DFT results

According to r2SCAN+rVV10, monoclinic C12H8N4Nd2O14 (#15) (remark: 4f levels left out) has a layer electron affinity of 2.75 eV, a layer thickness between outermost nuclei of 10.93 Å, a layer spacing in the crystal of 10.28 Å and a shortest contact between layers of 1.70 Å. According to r2SCAN+rVV10, hexagonal tungsten ditelluride (#187) has a layer electron affinity of 3.70 eV, a layer thickness between outermost nuclei of 3.60 Å, a layer strain when freed of -0.2 %, a layer spacing in the crystal of 7.23 Å and a shortest contact between layers of 4.10 Å. According to r2SCAN+rVV10, hexagonal vanadium ditelluride (#194) has a layer electron affinity of 4.97 eV, a layer net moment of 1 μB per formula unit, a layer thickness between outermost nuclei of 3.47 Å, a layer strain when freed of -1.7 %, a layer spacing in the crystal of 6.62 Å and a shortest contact between layers of 3.85 Å. According to r2SCAN+rVV10, monoclinic Pb2PuI6 (#12) has a layer electron affinity of 3.38 eV, a layer net moment of 6 μB per formula unit, a layer thickness between outermost nuclei of 3.74 Å, a layer strain when freed of 0.0 %, a layer spacing in the crystal of 6.99 Å and a shortest contact between layers of 4.21 Å. At the r2SCAN+rVV10 level, monoclinic AmBr2F (#8) shows a layer electron affinity of 6.62 eV, a layer thickness between outermost nuclei of 3.87 Å, a layer strain when freed of 0.0 %, a layer spacing in the crystal of 6.94 Å and a shortest contact between layers of 3.88 Å.